Calculated properties

When an isolated sheet of monoclinic Nb2NiS4Se2 in C2/m, no. 12 (thickness 1 layer) is calculated with PBEsol+DMFT, the electronic heat capacity coefficient is 4.500 mJ/(mol K²).
When tetragonal GaRh4Sc2Ge in P4/mmm, no. 123 is calculated with r²SCAN, the energy above the hull (EAH) is 24 meV per atom, the cohesive energy is 5.53 eV/atom, the total DOS at the Fermi energy is 0.56 per eV per atom, the Sommerfeld parameter γ from the bare DOS at EF is 10.64 mJ/(mol K²) and the volumetric mass density is 9.02 g cm⁻³.
When Y3Co2Ni7 in R-3m is calculated with r²SCAN, the energy above the hull (EAH) is 31 meV per atom, the cohesive energy is 4.81 eV/atom, the total DOS at the Fermi energy is 0.72 per eV per atom, the Sommerfeld parameter γ from the bare DOS at EF is 20.5 mJ/(mol K²) and the volumetric mass density is 7.72 g cm⁻³.
We ran a learned potential, harmonic, at constant volume, without any electrons' part, on a structure that the potential relaxed and DFT didn't on cubic Sn3Sr24SiO32 in Pm-3m, no. 221 and found that its lattice specific heat Cv at 298 K (harmonic phonons, ML potential) is 1278 J/(mol K).
We ran r2SCAN+rVV10 on tetragonal Bi2AgMgBa in I-4m2, no. 119 and found that its energy above the hull (EAH) is 84 meV per atom, its cohesive energy is 3.03 eV/atom, its total DOS at the Fermi energy is 0.39 per eV per atom, its Sommerfeld parameter γ from the bare DOS at EF is 4.65 mJ/(mol K²), its volumetric mass density is 7.56 g cm⁻³ and its formation enthalpy with spin-orbit coupling is -0.573 eV/atom.
We ran PBEsol+DMFT on rhombohedral NiCu2Ir5 in R-3m, no. 166 and found that its electronic heat capacity coefficient is 26.752 mJ/(mol K²).
We ran r²SCAN on LaMg4Ir in Pmma and found that its energy above the hull (EAH) is 9 meV per atom, its cohesive energy is 3.32 eV/atom, its total DOS at the Fermi energy is 0.50 per eV per atom, its Sommerfeld parameter γ from the bare DOS at EF is 7.02 mJ/(mol K²), its volumetric mass density is 5.08 g cm⁻³ and its formation enthalpy with spin-orbit coupling is -0.330 eV/atom.
When the Cu5Sn4 IMC is calculated with r²SCAN, the relative formation volume is -6.04 %, the formation energy relative to the pure elements is -25.38 kJ/mol, the formation energy relative to competing phases is 14.4 kJ/mol, the E-modulus is 112 GPa, the bulk modulus is 95 GPa and the shear modulus is 43 GPa.
We ran r²SCAN on tetragonal Ni4MgSi6 in I-42m, no. 121 and found that its energy above the hull (EAH) is 154 meV per atom, its cohesive energy is 4.64 eV/atom, its total DOS at the Fermi energy is 0.32 per eV per atom, its Sommerfeld parameter γ from the bare DOS at EF is 8.2 mJ/(mol K²) and its volumetric mass density is 4.75 g cm⁻³.
When tetragonal MoHfSi4 in P4/mmm, no. 123 is calculated with PBEsol+DMFT, the electronic heat capacity coefficient is 4.038 mJ/(mol K²).
We ran r²SCAN on ScNi3Ge2 in P63/mmc and found that its energy above the hull (EAH) is 40 meV per atom, its cohesive energy is 4.83 eV/atom, its total DOS at the Fermi energy is 0.56 per eV per atom, its Sommerfeld parameter γ from the bare DOS at EF is 7.86 mJ/(mol K²) and its volumetric mass density is 7.33 g cm⁻³.
When CeCuGe in P63/mmc is calculated with r²SCAN, the energy above the hull (EAH) is 0.0 meV per atom, the cohesive energy is 4.61 eV/atom, the total DOS at the Fermi energy is 0.29 per eV per atom, the Sommerfeld parameter γ from the bare DOS at EF is 2.07 mJ/(mol K²) and the volumetric mass density is 7.22 g cm⁻³.
When cubic V3Si in Pm-3m, no. 221 is calculated with PBEsol+DMFT, the electronic heat capacity coefficient is 20.276 mJ/(mol K²). Experiment gives V3Si (A15, Pm-3n) a Sommerfeld coefficient of 55.2 mJ/(mol K²) (normal state extrapolated to 0 K, specific heat).
When hexagonal InGaO3 in P63/mmc is calculated with GGA-PBEsol, the wavenumber of the lowest-lying optical phonon at the Brillouin zone centre (negative if imaginary) is 82.21 cm⁻¹, the average linear CTE at 300 K is 5.813 ppm/°C, the linear thermal expansion coefficient perpendicular to the c axis at 300 K is 7.475 ppm/°C, the CTE ∥ c at 300 K is 2.490 ppm/°C, the Grüneisen constant γ at 300 K is 1.161 and the heat capacity Cp at 300 K is 97.80 J/(mol K).
We ran PBEsol+DMFT on cubic NiIr5Se8 in F-43m, no. 216 (cell parameters taken from Co5NiSe8) and found that its electronic heat capacity coefficient is 15.47 mJ/(mol K²).
When tetragonal Co8SiGe in P4/m, no. 83 is calculated with PBEsol+DMFT, the electronic heat capacity coefficient is 83.03 mJ/(mol K²).